DFT results

formula  symmetry  functional  result
HfSn2O6  I4/mmm  DFT (LDA)  unit cell volume (Z = 2) 194.2 Å³
SrCu2SnSb2  P-3m1  r²SCAN+SOC  unit cell volume 149.0 Å³; number of atoms in the cell 6; volume per atom 24.83 Å³
NaFeO3  R-3  r²SCAN+U  unit cell volume (hexagonal axes, 30 atoms) 331.5 Å³; volume per atom 11.05 Å³
fcc Cu  -  GFN1-xTB (tight binding)  unit cell volume (4 atoms) 55.90 Å³; volume per atom 13.97 Å³
CoS2O6F2  P-3  r²SCAN+U+rVV10  unit cell volume (11 atoms) 141.8 Å³
Mg2AlCr2F15  P1  r²SCAN+U  unit cell volume (20 atoms) 258.6 Å³
TaSbF10  P-1  r²SCAN+rVV10  unit cell volume (24 atoms) 341.8 Å³
Pd2AuAgSn4  P-3m1  DFT-HSE06  unit cell volume 171.2 Å³; number of atoms in the cell 8
Ca3Bi3As2PS3  Cm  MACE-MPA-0 (machine-learned potential)  unit cell volume 624.3 Å³; number of formula units Z 2; volume per atom 26.01 Å³
In2Se5  I4/m  DFT-r2SCAN  unit cell volume (Z = 2) 393.1 Å³
Y2S  P4/nmm  DFT-r2SCAN  unit cell volume 155.2 Å³; number of atoms in the cell 6
KAgY2F8  Pmmm  DFT-r2SCAN  unit cell volume 175.8 Å³; number of atoms in the cell 12
rock-salt ScN  Fm-3m  RPBE  unit cell volume (8 atoms) 94.33 Å³
InGa3P2As2  P3m1  DFT-PBEsol  unit cell volume 181.3 Å³; number of atoms in the cell 8; volume per atom 22.66 Å³
high quartz (SiO2)  -  Tersoff (force field)  unit cell volume 128.5 Å³; number of formula units Z 3
TlTaF8  Fmm2  r²SCAN+rVV10  unit cell volume (40 atoms) 519.6 Å³; volume per atom 12.99 Å³
HgMg2TeSSe  Pm  DFT-PBEsol  unit cell volume 334.2 Å³; number of atoms in the cell 12
CaIn2O4  Cmcm  DFT-PBEsol  unit cell volume (28 atoms) 352.3 Å³
Ag7Cu3  Amm2  PET-OMAD-S (machine-learned potential)  unit cell volume 301.5 Å³; number of atoms in the cell 20
CsCuTe  P63/mmc  DFT-r2SCAN  unit cell volume 202.2 Å³; number of formula units Z 2
CdI2-type GeI2  -  DFT-PBE  unit cell volume 124.4 Å³; number of atoms in the cell 3
MgCd2S3  P-3m1  N12-SX  unit cell volume (Z = 1) 115.2 Å³
AgTaSe3  Cmcm  DFT-PBEsol  unit cell volume (Z = 4) 410.9 Å³
Mn2PdN  R-3m  DFT-r2SCAN  unit cell volume (hexagonal axes) 146.5 Å³; number of formula units Z 3; volume per atom 12.21 Å³